Calculated properties

r2SCAN gives monoclinic Ge7C in Pm, no. 6 a unit cell volume of 158.6 Å³ and a number of formula units Z of 1. PBEsol gives AgCuSn in I4/mmm a unit cell volume (12 atoms) of 209.6 Å³. r2SCAN+rVV10 gives rhombohedral SnSiS3 in R3c, no. 161 (remark: doubtful) a unit cell volume (hexagonal axes, Z = 6) of 783.1 Å³. PBE predicts that orthorhombic HfPtSi2 in Pmn21, no. 31 has a unit cell volume (Z = 2) of 125.4 Å³. rVV10 gives trigonal Te4As3PCl4 in P3m1, no. 156 a unit cell volume (12 atoms) of 324.4 Å³ and a volume per atom of 27.03 Å³. PBEsol gives Ga4SnSb2Te in I-42m a unit cell volume of 464.9 Å³ and a number of atoms in the cell of 16. r2SCAN+rVV10 predicts that Zn2Pb4I11Br in Pm has a unit cell volume (18 atoms) of 723.8 Å³ and a volume per atom of 40.21 Å³. r2SCAN gives SrZnGa in P-6m2 a unit cell volume of 74.70 Å³ and a number of formula units Z of 1. PBE+D3 predicts that tetragonal Au2HgSiTe4 in I-42m, no. 121 has a unit cell volume of 493.4 Å³ and a number of atoms in the cell of 16. PBE+U gives CaNdMn2O6 in Pmn21 a unit cell volume (20 atoms) of 230.4 Å³. PBE+D3(BJ) gives MoSeTe in P-3m1 a unit cell volume (6 atoms) of 131.4 Å³. r2SCAN predicts that ScBi2S4Cl in C2/m has a unit cell volume (16 atoms) of 383.4 Å³. r2SCAN gives tetragonal TiMo4 in I4/m, no. 87 a unit cell volume (10 atoms) of 156.1 Å³. PET-MAD-S 1.6 (machine-learned potential) predicts that tetragonal Cd4HgTe5 in I-4, no. 82 has a unit cell volume of 705.1 Å³ and a number of formula units Z of 2. OFR2 gives rhombohedral PdIn in R-3m, no. 166 a unit cell volume (hexagonal axes, 6 atoms) of 103.0 Å³. r2SCAN predicts that ThHfON2 in Pnma has a unit cell volume of 276.6 Å³, a number of atoms in the cell of 20 and a volume per atom of 13.83 Å³. r2SCAN predicts that tetragonal Mg6NiRh2 in P42/mnm, no. 136 has a unit cell volume (18 atoms) of 296.3 Å³ and a volume per atom of 16.46 Å³. r2SCAN gives triclinic Ti2GeWN6 in P-1, no. 2 a unit cell volume (Z = 6) of 789.6 Å³. PBE gives orthorhombic Y5Fe2Co3Ge in Cmcm, no. 63 a unit cell volume of 859.8 Å³, a number of atoms in the cell of 44 and a volume per atom of 19.54 Å³. r2SCAN+rVV10 gives monoclinic lithium metaborate a unit cell volume (Z = 4) of 145.6 Å³. PET-OMAD-S (machine-learned potential) gives ZrNb2Pt in Ama2 a unit cell volume of 282.8 Å³, a number of formula units Z of 4 and a volume per atom of 17.67 Å³. PBEsol gives rhombohedral SrPdBr6 in R-3m, no. 166 a unit cell volume (hexagonal axes, Z = 3) of 768.2 Å³ and a volume per atom of 32.01 Å³. PBEsol gives monoclinic Rb4ZnCdSiSn in Cm, no. 8 a unit cell volume of 586.2 Å³ and a number of formula units Z of 2. PBEsol predicts that trigonal CdCo2F6 in P-31m, no. 162 has a unit cell volume of 113.3 Å³ and a number of atoms in the cell of 9.